DFT results

When Y₂LaP (R-3m) is calculated with r2SCAN+rVV10, the resistivity times mean free path along worst axis is 38.3 ×10⁻¹⁶ Ω m².
When ZnRhZr₆ (R-3) is calculated with DFT-r2SCAN, the resistivity times mean free path along worst axis is 14.4 ×10⁻¹⁶ Ω m².
When Sn₄Rh₆B (P6₃/mmc) is calculated with DFT-r2SCAN, the resistivity times mean free path along worst axis is 48.7 ×10⁻¹⁶ Ω m².
We ran DFT-r2SCAN on Ga₂PdRh (P4/mmm) and found that its resistivity times mean free path along worst axis is 13.0 ×10⁻¹⁶ Ω m².
When Ti3Mn2RuSi3 (Amm2) is calculated with DFT-r2SCAN, the resistivity times mean free path along worst axis is 155 ×10⁻¹⁶ Ω m² and the spin polarisation of current is 21 %.
When PdNi₃Zr₂HfAs₄ (Pm) is calculated with DFT-r2SCAN, the resistivity times mean free path along worst axis is 189 ×10⁻¹⁶ Ω m².
When CuPt₃Ba₂Si₄ (P-4m2) is calculated with DFT-r2SCAN, the resistivity times mean free path along worst axis is 33.0 ×10⁻¹⁶ Ω m².
When InAu₁₁Y (C2/m) is calculated with DFT-r2SCAN, the resistivity times mean free path along worst axis is 19.9 ×10⁻¹⁶ Ω m².
When AgIrMg₄La₂ (Amm2) is calculated with DFT-r2SCAN, the resistivity times mean free path along worst axis is 56.9 ×10⁻¹⁶ Ω m².
We ran DFT-r2SCAN on Au4GaSn5 (Immm) and found that its resistivity times mean free path along worst axis is 20.7 ×10⁻¹⁶ Ω m².
We ran DFT-r2SCAN on Zr₂FeCaN₄ (Cmcm) and found that its resistivity times mean free path along worst axis is 65.0 ×10⁻¹⁶ Ω m².
When In₄PtBa (Pmma) is calculated with DFT-r2SCAN, the resistivity times mean free path along worst axis is 31.2 ×10⁻¹⁶ Ω m².
When Mn₂EuP₂ (P-3m1) is calculated with DFT-r2SCAN, the resistivity times mean free path along worst axis is 579 ×10⁻¹⁶ Ω m².
When Pt₈PdRh₄ (C2/m) is calculated with DFT-r2SCAN, the resistivity times mean free path along worst axis is 7.98 ×10⁻¹⁶ Ω m² and the spin polarisation of current is 0.0 %.
When BiLa₄As₃ (Pmmm) is calculated with r2SCAN+rVV10, the resistivity times mean free path along worst axis is 510 ×10⁻¹⁶ Ω m².
When Cu₂Pd₅ (C2/c) is calculated with DFT-r2SCAN, the resistivity times mean free path along worst axis is 16.5 ×10⁻¹⁶ Ω m² and the spin polarisation of current is 39 %.